DFT results

Compound	Space group	Theory	Result
MgCdZn2O4	Pm	DFT-PBEsol	unit cell volume (8 atoms) 102.9 Å³
W4Mo3	R3m	SOGGA11	unit cell volume (hexagonal axes, Z = 3) 333.8 Å³
LaAuPb	P63mc	SevenNet-l3i5 (machine-learned potential)	unit cell volume 166.8 Å³; number of formula units Z 2
orthorhombic LaInO3	-	DFT-r2SCAN	unit cell volume 281.5 Å³; number of formula units Z 4